Calculated properties

Calculations on Cd2 Cs2 F7 Rb1 (I4/mmm) with DFT-r2SCAN yield an electron effective mass m* of 0.50 m_0.
With r2SCAN+rVV10, we obtain for Al2 Mg1 O6 Sn1 (P-3m1) an electron effective mass m* of 0.45 m_0.
Calculations on Ca1 Cl5 Cs1 Mn1 (C2/c) with r2SCAN+U+rVV10 yield an electron effective mass m* of 1.10 m_0.
Calculations on C14H6Br2O2 (P-1) (at 2 GPa) with HSE06+D3(BJ) (remark: doubtful) yield an electron effective mass m* of 2.86 m_0.
With r2SCAN+rVV10, we obtain for Ba2 Gd1 In1 Se5 (Cmc21) an electron effective mass m* of 0.27 m_0.
With HISS, we obtain for Al3 Ga4 N7 (R3m) an electron effective mass m* of 0.30 m_0.
With DFT-r2SCAN, we obtain for F1 O4 Sb3 (P2/c) an electron effective mass m* of 1.00 m_0.
Calculations on Cs1 La1 O2 (R-3m) with DFT-r2SCAN yield an electron effective mass m* of 0.55 m_0.
Calculations on Ge1 Se3 Sn1 (P21/c) with r2SCAN+rVV10 yield an electron effective mass m* of 0.60 m_0.
Calculations on B4 In1 N5 (Imm2) with OFR2 yield an electron effective mass m* of 0.51 m_0.
With DFT-r2SCAN, we obtain for Ba1 Np2 O6 Sr1 (Cmmm) an electron effective mass m* of 2.20 m_0.
Calculations on Au1 Lu1 Pb1 S3 (Cmcm) with DFT-r2SCAN yield an electron effective mass m* of 0.43 m_0.
With r2SCAN+rVV10, we obtain for C7H12ClO6P (P-1) an electron effective mass m* of 11.00 m_0.
With DFT-r2SCAN, we obtain for Li2Cr2O7·2H2O (Cc) an electron effective mass m* of 19.00 m_0.
With DFT-HSE06, we obtain for Ba1 S4 Zr1 (C2/c) an electron effective mass m* of 1.72 m_0.
With r2SCAN+rVV10, we obtain for Ac2 K3 Np1 S6 (C2/m) an electron effective mass m* of 0.64 m_0.
Calculations on Al1 N8 Sc7 (Imm2) (at 8 GPa) with mBJ yield an electron effective mass m* of 0.56 m_0.
With DFT-r2SCAN, we obtain for In3Ga2F9 (R-3c) an electron effective mass m* of 0.54 m_0.
Calculations on Rb4CuAgP2 (Cm) with DFT-r2SCAN yield an electron effective mass m* of 0.44 m_0.
With DFT-r2SCAN, we obtain for Bi7 F11 O5 (C2) an electron effective mass m* of 1.00 m_0.
Calculations on C18H14N2O3 (P-1) with r2SCAN+rVV10 yield an electron effective mass m* of 13.00 m_0.
Calculations on C5H4BrClCuN (P21/c) with r2SCAN+rVV10 yield an electron effective mass m* of 10.00 m_0.
Calculations on Na2 Np1 S4 Ti1 (P2/m) with DFT-r2SCAN yield an electron effective mass m* of 2.10 m_0.
Calculations on Mg6 S2 Se1 Te3 (P31m) (+1% biaxial strain in the (0001) plane, other dimensions held) with DFT-HSE06 yield an electron effective mass m* of 0.24 m_0.
Calculations on C1 F2 Sc2 (R-3m) with r2SCAN+rVV10 yield an electron effective mass m* of 0.72 m_0.
Calculations on C22H30N12NiO8 (P-1) with r2SCAN+rVV10 yield an electron effective mass m* of 6.30 m_0.
With DFT-r2SCAN, we obtain for higher manganese silicide Mn4Si7 (+0.8% uniaxial strain along [001]) an electron effective mass m* of 1.75 m_0.
With DFT-r2SCAN, we obtain for O6 Se2 Zr1 (P21/c) an electron effective mass m* of 1.10 m_0.
With r2SCAN+rVV10, we obtain for Pb3 Se2 Sn2 Te3 (R3m) an electron effective mass m* of 0.13 m_0.
With DFT-r2SCAN, we obtain for Cu1 Ni1 Sb1 Se3 (P212121) an electron effective mass m* of 0.51 m_0.
Calculations on SrCaMgAsP (Cmc21) with DFT-r2SCAN yield an electron effective mass m* of 0.36 m_0.
With r2SCAN+U+rVV10, we obtain for Cl6 K1 Mn1 Tl2 (P-1) an electron effective mass m* of 8.10 m_0.